Simulation summary

crystal & space group & system & theory & result \\
\hline
Ca$_4$N$_2$S(001) surface & Cmcm & terminated by half a layer of CaS, with Ca beneath & r2SCAN & outer atoms move out from slab middle (S) -0.26 Å; outer atoms move out from slab middle (Ca) -0.12 Å \\
CsTbP$_4$O$_{12}$(100) surface & P2$_1$ & O-terminated, with O and P beneath & r2SCAN & outer atoms move out from slab middle (O) 0.17 Å \\
KGdS$_2$(10$\bar{1}$4) surface & R$\bar{3}$m & S-terminated, with KGd beneath & r2SCAN+rVV10 & outer atoms move out from slab middle (S) -0.01 Å \\
BiN2F3 & P21/m & (001) surface, ending in N over N and 2 F & r2SCAN+rVV10 & outer atoms move out from slab middle (N) 0.37 Å \\
LaMg3Rh & P21/m & (001) surface, ending in Mg over 2 Mg & r2SCAN & outer atoms move out from slab middle (Mg) -0.17 Å \\
gasparite-(La) (LaAsO$_4$) & - & (010) surface plane, terminated by half a layer of O, with O beneath & r2SCAN & outer atoms move out from slab middle (O) -0.16 Å \\
Ba$_2$SmInSe$_5$(010) surface & Cmc2$_1$ & Se-terminated, with InSe beneath & r2SCAN+rVV10 & outer atoms move out from slab middle (Se) -0.04 Å \\
KY(SeO$_3$)$_2$(001) surface & Pnma & terminated by 2 O, with Se and Y beneath & r2SCAN & outer atoms move out from slab middle (O) 0.00 Å \\
Y4Co2InGe4 & C2/m & (201) surface, ending in Y over Ge & r2SCAN & outer atoms move out from slab middle (Y) -0.10 Å \\
TbPt2Si & Pnma & (100) surface, outermost layer Tb, subsurface Si & r2SCAN & outer atoms move out from slab middle (Tb) -0.22 Å \\
Rb8ZrMo6O24 & C2/m & (010) surface, ending in 2 O over Rb2O2 & r2SCAN & outer atoms move out from slab middle (O) -0.12 Å \\
alpha-Ba$_2$ZrF$_8$(011) surface & - & F-terminated, with Ba, F, F and 2 F beneath & r2SCAN & outer atoms move out from slab middle (F) -0.23 Å \\
Cs4TlSbCl12 & I41/amd & (101) surface, ending in half a plane of Cs2Cl2 over TlCl4 & r2SCAN+rVV10 & outer atoms move out from slab middle (Cl) 0.06 Å; outer atoms move out from slab middle (Cs) -0.19 Å \\
Ti6Ge5 & Ibam & (110) surface, ending in Ge over Ge and Ge & r2SCAN & outer atoms move out from slab middle (Ge) 0.12 Å \\
LiCoF$_4$(11$\bar{1}$) surface & P2$_1$/c & F-terminated, with LiCoF$_2$ beneath & r2SCAN+U & outer atoms move out from slab middle (F) -0.04 Å \\
NaCl-type ScSb(111) surface & - & terminated by half a layer of Sc, with Sb beneath & r2SCAN+rVV10 & outer atoms move out from slab middle (Sc) -0.62 Å \\
pseudobrookite Fe$_2$TiO$_5$(001) surface & - & Fe-terminated, with O beneath & r2SCAN+U & outer atoms move out from slab middle (Fe) -0.32 Å \\
LaIrSi(100) surface & P2$_1$3 & Ir-terminated, with La beneath & r2SCAN & outer atoms move out from slab middle (Ir) -0.11 Å \\
Y$_2$PtSi$_3$(20$\bar{2}$1) surface & P6/mmm & PtSi$_3$-terminated, with 4 Y beneath & r2SCAN & outer atoms move out from slab middle (Si) -0.05 Å; outer atoms move out from slab middle (Pt) -0.39 Å \\
monoclinic FeGe(010) surface & - & FeGe-terminated, with FeGe beneath & r2SCAN & outer atoms move out from slab middle (Fe) -0.07 Å \\
BiInS$_2$(01$\bar{1}$2) surface & R$\bar{3}$m & S-terminated, with BiIn beneath & r2SCAN+rVV10 & outer atoms move out from slab middle (S) 0.10 Å \\
Y4IrTe2Se & P2/m & (100) surface, ending in half a plane of TeSe over Y & r2SCAN+rVV10 & outer atoms move out from slab middle (Te) 0.00 Å; outer atoms move out from slab middle (Se) -0.11 Å \\
Nb(211) surface & Im$\bar{3}$m & terminated by half a layer of Nb, with Nb beneath & r2SCAN & outer atoms move out from slab middle (Nb) -0.30 Å \\
orthorhombic BaF$_2$(011) surface & - & F-terminated, with F and Ba beneath & r2SCAN & outer atoms move out from slab middle (F) -0.34 Å \\
CuBS$_2$(100) surface & P2$_1$ & S-terminated, with Cu beneath & r2SCAN & outer atoms move out from slab middle (S) 0.16 Å \\
ScPtAl(100) surface & Pnma & Sc-terminated, with Al beneath & r2SCAN & outer atoms move out from slab middle (Sc) -0.28 Å \\
TmNi2Al3 & P6/mmm & (10-10) surface, outermost layer half a layer of Al, subsurface Ni & r2SCAN & outer atoms move out from slab middle (Al) -0.10 Å \\
MnCrO$_4$(110) surface & Cmcm & O-terminated, with Cr and 2 O beneath & r2SCAN+U & outer atoms move out from slab middle (O) -0.14 Å \\
CsUZrTe5 & Pmma & (011) surface, ending in Te over U & r2SCAN+rVV10 & outer atoms move out from slab middle (Te) -0.01 Å \\
NaLa2IrO6 & P21/c & (010) surface, ending in O over O and La & r2SCAN & outer atoms move out from slab middle (O) -0.19 Å \\
Cd$_3$BeS$_4$(001) surface & I$\bar{4}$2m & terminated by half a layer of Cd, with 2 S beneath & r2SCAN & outer atoms move out from slab middle (Cd) -1.11 Å \\
ScPd & Pm-3m & (111) surface, ending in half a plane of Pd over Sc & r2SCAN & outer atoms move out from slab middle (Pd) -0.42 Å \\